Simulation summary

We ran r²SCAN+rVV10 on a-Si0.67C0.33 (density 2.352 g/cm³) (remark: a learned potential made the glass) and found that its vibrational entropy at 300 K is 1.76 k_B per atom and its zero-point energy per atom is 82.2 meV/atom.

We ran r²SCAN+rVV10 on a-In2O3-SiO2-ZnO (33.3 mol% In2O3 and 26.7 mol% ZnO, balance SiO2) (remark: a learned potential made the glass) and found that its vibrational entropy at 300 K is 2.39 k_B per atom and its zero-point energy per atom is 74.9 meV/atom.

We ran r²SCAN+rVV10 on amorphous As46Ge21Se33 (remark: a learned potential made the glass) and found that its vibrational entropy at 300 K is 4.63 k_B per atom and its zero-point energy per atom is 28.6 meV/atom.

We ran r²SCAN on B11Co77Ta12 metallic glass (remark: a learned potential made the glass) and found that its vibrational entropy at 300 K is 3.45 k_B per atom and its zero-point energy per atom is 41.3 meV/atom.

When a-C0.78H0.22 (density 1.914 g/cm³) is calculated with r²SCAN+rVV10 (remark: a learned potential made the glass), the vibrational entropy at 300 K is 0.690 k_B per atom and the zero-point energy per atom is 194 meV/atom.

We ran r²SCAN+rVV10 on amorphous Zn50Ge28W17Al5 oxide (remark: a learned potential made the glass) and found that its vibrational entropy at 300 K is 2.57 k_B per atom and its zero-point energy per atom is 70.5 meV/atom.

We ran r²SCAN+rVV10 on a-Al0.85Y0.15O1.5 (remark: a learned potential made the glass) and found that its vibrational entropy at 300 K is 1.72 k_B per atom and its zero-point energy per atom is 86.7 meV/atom.

When a-Fe18N7P11W64 is calculated with r²SCAN (remark: a learned potential made the glass; some cells are partly ordered), the vibrational entropy at 300 K is 3.97 k_B per atom and the zero-point energy per atom is 36.0 meV/atom.